Calculated properties

* CrPt6Cu (Fm-3m, No. 225), at 6 GPa: DFT-PBEsol electron spin polarization in an energy window around EF 21.49 %, largest local magnetic moment (spin contribution) 2.305 μ_B